First-principles data

r2SCAN + spin-orbit coupling run on YNb3S6 in P63/mcm, electrons (remark: The undoped crystal's own electrons and holes change the coefficient by 10 μV/K or more up to 10¹⁸ per cm³ at 600 K and up to 10¹⁹ at 900 K, and the second set's often at heavier doping and lower temperature too. Those values hang on the gap, and on giving electrons and holes the same relaxation time. r2SCAN usually makes a gap too narrow. HSE06 gives these bands a gap of 0.85 eV) finished: S at carrier concentration 1e+19 cm⁻³ and T = 900 K = -329 μV/K, S at carrier concentration 1e+20 cm⁻³ and T = 900 K = -246 μV/K
r2SCAN + spin-orbit coupling run on elpasolite-type Rb₂NaAlF₆, valence-band holes (remark: The holes are so heavy that they may hop rather than move in bands, which the calculation assumes) finished: S at carrier concentration 1e+18 cm⁻³ and T = 900 K = 908 μV/K, S at carrier concentration 1e+19 cm⁻³ and T = 900 K = 710 μV/K, S at carrier concentration 1e+20 cm⁻³ and T = 900 K = 512 μV/K, S at carrier concentration 1e+21 cm⁻³ and T = 900 K = 312 μV/K
r2SCAN + spin-orbit coupling run on TeO₂ in Ima2, #46, conduction-band electrons finished: S at carrier concentration 1e+18 cm⁻³ and T = 900 K = -716 μV/K, S at carrier concentration 1e+19 cm⁻³ and T = 900 K = -518 μV/K, S at carrier concentration 1e+20 cm⁻³ and T = 900 K = -322 μV/K, S at carrier concentration 1e+21 cm⁻³ and T = 900 K = -143 μV/K
HSE06 + spin-orbit coupling run on HgC12N6H8Br2 in P-1, holes finished: S at carrier concentration 1e+18 cm⁻³ and T = 900 K = 731 μV/K, S at carrier concentration 1e+19 cm⁻³ and T = 900 K = 532 μV/K, S at carrier concentration 1e+20 cm⁻³ and T = 900 K = 334 μV/K, S at carrier concentration 1e+21 cm⁻³ and T = 900 K = 135 μV/K
r2SCAN + spin-orbit coupling run on Ga₂Te₃ in I4₁md, #109, conduction-band electrons (remark: The undoped crystal's own electrons and holes change the coefficient by 10 μV/K or more up to 10¹⁸ per cm³ at 900 K, and the second set's often at heavier doping and lower temperature too. Those values hang on the gap, and on giving electrons and holes the same relaxation time. r2SCAN usually makes a gap too narrow. HSE06 gives these bands a gap of 1.41 eV) finished: S at carrier concentration 1e+18 cm⁻³ and T = 900 K = -635 μV/K, S at carrier concentration 1e+19 cm⁻³ and T = 900 K = -469 μV/K, S at carrier concentration 1e+20 cm⁻³ and T = 900 K = -276 μV/K, S at carrier concentration 1e+21 cm⁻³ and T = 900 K = -101 μV/K
r2SCAN + spin-orbit coupling run on α-ThCl₄, valence-band holes finished: S at carrier concentration 1e+18 cm⁻³ and T = 900 K = 699 μV/K, S at carrier concentration 1e+19 cm⁻³ and T = 900 K = 501 μV/K, S at carrier concentration 1e+20 cm⁻³ and T = 900 K = 309 μV/K, S at carrier concentration 1e+21 cm⁻³ and T = 900 K = 150 μV/K
r2SCAN + spin-orbit coupling run on Ba₆TeSe₃S₂ in C2/m, #12, valence-band holes finished: S at carrier concentration 1e+18 cm⁻³ and T = 900 K = 631 μV/K, S at carrier concentration 1e+19 cm⁻³ and T = 900 K = 433 μV/K, S at carrier concentration 1e+20 cm⁻³ and T = 900 K = 244 μV/K, S at carrier concentration 1e+21 cm⁻³ and T = 900 K = 101 μV/K
r2SCAN + spin-orbit coupling run on delta-TaON, valence-band holes finished: S at carrier concentration 1e+18 cm⁻³ and T = 900 K = 672 μV/K, S at carrier concentration 1e+19 cm⁻³ and T = 900 K = 475 μV/K, S at carrier concentration 1e+20 cm⁻³ and T = 900 K = 284 μV/K, S at carrier concentration 1e+21 cm⁻³ and T = 900 K = 146 μV/K
HSE06 + spin-orbit coupling run on 12R-Cs₂NaAlF₆, conduction-band electrons finished: S at carrier concentration 1e+18 cm⁻³ and T = 900 K = -538 μV/K, S at carrier concentration 1e+19 cm⁻³ and T = 900 K = -341 μV/K, S at carrier concentration 1e+20 cm⁻³ and T = 900 K = -158 μV/K
HSE06 + spin-orbit coupling run on C₁₂H₂₁N₂NaS in P1̄, #2, valence-band holes (remark: The holes are so heavy that they may hop rather than move in bands, which the calculation assumes) finished: S at carrier concentration 1e+18 cm⁻³ and T = 900 K = 730 μV/K, S at carrier concentration 1e+19 cm⁻³ and T = 900 K = 532 μV/K, S at carrier concentration 1e+20 cm⁻³ and T = 900 K = 333 μV/K, S at carrier concentration 1e+21 cm⁻³ and T = 900 K = 132 μV/K
r2SCAN + spin-orbit coupling run on Zn2VO3(PO4) in Cm, electrons (remark: The electrons are so heavy that they may hop rather than move in bands, which the calculation assumes) finished: S at carrier concentration 1e+18 cm⁻³ and T = 900 K = -836 μV/K, S at carrier concentration 1e+19 cm⁻³ and T = 900 K = -638 μV/K, S at carrier concentration 1e+20 cm⁻³ and T = 900 K = -439 μV/K, S at carrier concentration 1e+21 cm⁻³ and T = 900 K = -241 μV/K
HSE06 + spin-orbit coupling run on Li₃VO₄·6H₂O in R3, #146, valence-band holes (remark: The holes are so heavy that they may hop rather than move in bands, which the calculation assumes) finished: S at carrier concentration 1e+18 cm⁻³ and T = 900 K = 879 μV/K, S at carrier concentration 1e+19 cm⁻³ and T = 900 K = 680 μV/K, S at carrier concentration 1e+20 cm⁻³ and T = 900 K = 482 μV/K, S at carrier concentration 1e+21 cm⁻³ and T = 900 K = 281 μV/K